First-principles data

## TiV2MoO6 [R3]
r²SCAN results
remark: doubtful
volume per atom: 10.4 A^3/atom

## URhGa5 [P4/mmm], +0.8% uniaxial strain along [100]
HSE06 results
electronic DOS in a window of about ±0.2 eV centered on the Fermi energy: 0.424 states/eV per atom
energy relative to the unstrained structure: 0.094 meV/atom
σ (uniaxial, tension positive): 1.089 GPa

## trigonal MgCd5Te6 (magnesium cadmium telluride) [P3m1, trigonal]
r²SCAN results
ΔHf: -0.64 eV per atom

## orthorhombic BaMgO2 (barium magnesium oxide) [Cmcm, orthorhombic]
HSE06 results
optical permittivity ε_opt: 3.45
index of refraction (n): 1.86
birefringence: 0.019
sub-bandgap reflectance: 0.090
electronic part of the polarisability (αel): 6.76 Å³ per formula unit

## P6/mmm SrAg5(0001) grown on P6/mmm zirconium diboride (0001)
r²SCAN+rVV10 results
ideal work of separation (W_sep): 3.73 J/m^2
minimum atom–atom distance between film and substrate: 2.55 Å
junction contact potential: -2.37 eV

## tetragonal BaAu2O2 (barium gold oxide) [I41/amd, tetragonal]
r²SCAN shifted to the HSE06 gap results
long-wavelength index of refraction: 2.41
optical permittivity ε_opt: 5.81
n(589 nm): 2.57
long-wavelength birefringence: 0.001
Δn(589 nm): 0.022
threshold energy for direct absorption of 1 per micrometer: 2.70 eV

## monoclinic Sr2RhSb2 (strontium rhodium antimonide) [C2/m, monoclinic]
r²SCAN+rVV10 results
ΔHf: -0.94 eV per atom

## Ba8Rh3Se [R-3m]
r²SCAN+rVV10 results
ΔHf: -0.51 eV per atom

## trigonal CsRbZrCl6 (cesium rubidium zirconium chloride) [P-31c, trigonal]
r²SCAN+rVV10 shifted to the HSE06 gap results
threshold energy for direct absorption of 1 per micrometer: 5.09 eV
theoretical optical absorption onset relative to Eg: 0.01 eV
threshold energy for direct absorption of 10 per micrometer: 5.13 eV
α_dir(589 nm): 0.00 per μm
limiting efficiency of a 0.5-micrometre-thick solar cell based on the direct absorption spectrum: 0.0 %

## Heusler InPt2Sc
PBEsol results
theoretical electronic band gap: 0.00 eV

## orthorhombic NaCuZrS3 (sodium copper zirconium sulfide) [Cmcm, orthorhombic], p-type carriers
r²SCAN + spin-orbit coupling results
remark: The undoped crystal's own electrons and holes change the coefficient by 10 μV/K or more up to 10¹⁸ per cm³ at 600 K and up to 10¹⁹ at 900 K, and the second set's often at heavier doping and lower temperature too. Those values hang on the gap, and on giving electrons and holes the same relaxation time. r2SCAN usually makes a gap too narrow. HSE06 gives these bands a gap of 1.40 eV
thermoelectric power at 600 K and a carrier density of 1e+18 cm⁻³: 602 uV/K
thermoelectric power at 600 K and a carrier density of 1e+19 cm⁻³: 415 uV/K
thermoelectric power at 600 K and a carrier density of 1e+20 cm⁻³: 218 uV/K
thermoelectric power at 600 K and a carrier density of 1e+21 cm⁻³: 67 uV/K

## Ru3Bi5 [P21/m]
r²SCAN+rVV10 results
ΔHf: 0.20 eV per atom